When tetragonal TiTaTe [P4/nmm] is calculated with rev-vdW-DF2, the cell volume V (Z = 2) is 126.1 Å³.
When orthorhombic Sc₄InS₂ [Cmcm] is calculated with DFT (r2SCAN), the cell volume V (28 atoms) is 576.5 Å³ and the volume per atom is 20.59 Å³.
When orthorhombic WRuO₄ [Cmmm] is calculated with PET-OMAD-S (machine-learned potential), the cell volume (12 atoms) is 129.1 Å³.
When trigonal Ga₂Ge₂Se₂S₃ [P3m1] is calculated with rev-vdW-DF2, the cell volume V (9 atoms) is 184.4 Å³ and the volume per atom is 20.49 Å³.
When 3R-CuGaO₂ is calculated with DFT (LDA), the volume of the unit cell (hexagonal axes) is 127.9 Å³ and the number of formula units Z is 3.
When CsSrCl3 [P4/mbm] is calculated with MS1, the volume of the unit cell (Z = 2) is 366.3 Å³ and the volume per atom is 36.63 Å³.
When wurtzite CdSe [P6₃mc] is calculated with Stillinger-Weber (force field), the unit cell volume (4 atoms) is 110.7 Å³ and the volume per atom is 27.68 Å³.
We ran HSEsol on cubic TiNiCuIn [F-43m] and found that its volume of the conventional unit cell (Z = 4) is 223.5 Å³.
When beta-KrF₂ [P4₂/mnm] is calculated with r2SCAN+rVV10, the conventional cell volume is 115.1 Å³, the number of atoms in the cell is 6 and the volume per atom is 19.18 Å³.
We ran r2SCAN+U on MgMnCl4 [P21212] and found that its unit cell volume is 266.5 Å³ and its number of formula units Z is 2.
When orthorhombic Sr₂Ca₂Al₆O₁₃ [Fmm2] is calculated with SevenNet-l3i5 (machine-learned potential), the volume of the conventional unit cell is 1464 Å³ and the number of atoms in the cell is 92.
We ran DFT-PBEsol on tetragonal CsTi₂CP [P4mm] and found that its unit cell volume (5 atoms) is 118.8 Å³.
We ran DFT-PBEsol on tetragonal SrNi₂Ge₂ [I4/mmm] and found that its cell volume V is 173.0 Å³, its number of atoms in the cell is 10 and its volume per atom is 17.30 Å³.
When orthorhombic TaNbSe₅ [Amm2] is calculated with DFT-PBE, the cell volume V is 405.0 Å³ and the number of atoms in the cell is 14.
We ran PET-OMAD-S (machine-learned potential) on trigonal Cd₄Se₃Te [P3m1] and found that its unit cell volume (8 atoms) is 237.0 Å³ and its volume per atom is 29.62 Å³.
We ran r2SCAN+rVV10 on Mg2Hg2Se3Te [P3m1] and found that its conventional cell volume is 233.4 Å³ and its number of atoms in the cell is 8.